formula & space group & case & method & remark & result & observed \\
\hline
Sn₂HfGeN₄ & #8 & under uniaxial strain of +2% in the [010] direction & r2SCAN & - & frequency of the lowest Γ-point optical mode (negative values denote imaginary frequencies) 83.64 cm⁻¹; mean high-frequency relative permittivity 8.534; orientationally averaged refractive index in the long-wavelength limit 2.921 & - \\
CsTlCuCl₆ & #5 & - & r²SCAN+U+rVV10 & - & main component Vzz of the EFG tensor at Cu -14.7 ×10²¹ V/m²; asymmetry parameter of the electric field gradient at Cu 0.01; unsigned quadrupole coupling constant (QCC) of Cu 78.4 MHz; highest ν_NQR(Cu) 39.2 MHz & - \\
Ca₂Pt₂Sb & #15 & - & r2SCAN & - & reflectivity (450 nm) 44 %; reflectivity (550 nm) 45 %; reflectivity (633 nm) 45 %; reflectivity (650 nm) 44 % & - \\
RbLiHg₂Cl₆ & #148 & - & r²SCAN+rVV10 & - & energy offset between the first and second valence bands 0.00 eV & - \\
SrYCuTe₂S & #63 & - & r²SCAN+rVV10 & - & convex hull distance ΔE_hull 25 meV/atom; cohesive energy per atom 4.67 eV per atom; density ρ 5.59 g/cm^3; heat of formation with spin-orbit effects included -1.581 eV per atom & - \\
Pr₂MgPtO₆ & #14 & - & r2SCAN & 4f levels left out & calculated electronic band gap 2.6 eV & - \\
CoSn₂(100) [I4/mcm]/HfO₂(111) [Fm3̄m] & - & - & r²SCAN+rVV10 & - & smallest cross-interface atomic separation 2.19 angstrom; dipole-induced potential shift at the interface 0.14 eV & - \\
monoclinic MgB₁₂C₂ & - & hole-type charge carriers & HSE06+SOC & - & largest ratio of power factor to scattering time at 300 K with a thermopower of at least 100 μV/K in magnitude 19 ×10¹⁰ W/(m K² s) & - \\
Zr2FeGe2 & C2/m & - & r2SCAN & - & intermediate principal plasma energy normalized to the largest 0.97; α_sol (flat surface) 48 %; visible light transmittance of a film 10 nm thick 26 %; plasmonic FOM (−Re ε/Im ε) at 633 nm 0.00; reflectivity at 633 nm 50 %; polarization contrast in reflectance at 633 nm 4 points & - \\
CsNb3Se3 & P21/m & (10-2) surface & r2SCAN & - & WF 3.6 eV & - \\
BaCa₃ZnTe₅ & #8 & - & PBEsol & doubtful & mean high-frequency relative permittivity 7.942; orientationally averaged refractive index in the long-wavelength limit 2.818 & - \\
C₁₀H₈N₂S₂ & #14 & at 1 gigapascals & HSE06+D3 & - & maximum first-shell bond length around sulfur 1.737 angstrom; volumetric strain -7.257 % & - \\
Na₃NpV₂Se₆ & #12 & - & r2SCAN & - & average volume per atom 23 Å³/atom & - \\
Ta3MoC4 & R-3m & - & PET-MAD-S 1.6 (machine-learned potential) & - & average volume per atom 11 Å³/atom & - \\
La₂Mg₅Zn₁₂ & #166 & - & r2SCAN & - & density of states at the Fermi energy 0.29 per eV per atom & - \\
As2S3 & Pnma & on the lattice of As2Se3 & r²SCAN+D3(BJ) & - & calculated minimum vertical band gap 1.103 eV & unstrained As2S3 (phase not stated): smallest direct gap 2.8 eV (single crystal, absorption) \\